formula, space group, case, method, remark, result
HfSn2Pt2S10, "P3m1, #156", "neutral copper interstitial (Cu(i)), 45-atom host supercell", HSE06 hybrid DFT, doubtful, total spin moment ms of the cell 0.500 Bohr magnetons; maximum spin magnetic moment on a single atom 0.078 Bohr magnetons
Gd3Cu3Sb4, "I-43d, #220", "neutral copper vacancy defect (Vac(Cu)), 40-atom host supercell", DFT (PBEsol), doubtful, total spin moment ms of the cell 83.61 Bohr magnetons; maximum spin magnetic moment on a single atom 6.950 Bohr magnetons
stannite Cu2CdSiTe4, -, "chlorine dopant on a tellurium site (Cl(Te)), 1 in every 16 substituted", DFT (PBEsol), -, total spin moment ms of the cell 1 Bohr magnetons; maximum spin magnetic moment on a single atom 0.236 Bohr magnetons
Ni4AgIn, "F-43m, #216", "neutral silver-on-indium antisite (Ag(In)), 24-atom host supercell", r2SCAN meta-GGA, doubtful, total spin moment ms of the cell 5.794 Bohr magnetons
chalcopyrite cadmium silicon phosphide, -, "manganese dopant on a cadmium site (Mn(Cd)), 1 in every 10 substituted", PBEsol+U, -, total spin moment ms of the cell 5.001 Bohr magnetons; maximum spin magnetic moment on a single atom 4.467 Bohr magnetons
RaIn2P2, P63/mmc, "Pb substituting for In, 1 in 12", MGGAC, doubtful, total spin moment ms of the cell 0.333 Bohr magnetons; maximum spin magnetic moment on a single atom 0.061 Bohr magnetons
Bi4Ta2O11, P-1, "Cd substituting for Bi (site 3 of 4), 1 in 8", SCAN, -, total spin moment ms of the cell 1 Bohr magnetons; maximum spin magnetic moment on a single atom 0.158 Bohr magnetons
HfGeO4 (hafnium germanate), "I41/a, #88", "copper dopant on a germanium site (Cu(Ge)), 1 in every 4 substituted", r2SCAN meta-GGA, -, total spin moment ms of the cell 1 Bohr magnetons; maximum spin magnetic moment on a single atom 0.423 Bohr magnetons
sanmartinite (zinc tungstate), -, "sodium dopant on a tungsten site (Na(W)), 1 in every 4 substituted", DFT (PBEsol), doubtful: it relaxed to a cell whose proportions differ from the given one's by over 8%, total spin moment ms of the cell 5 Bohr magnetons; maximum spin magnetic moment on a single atom 0.898 Bohr magnetons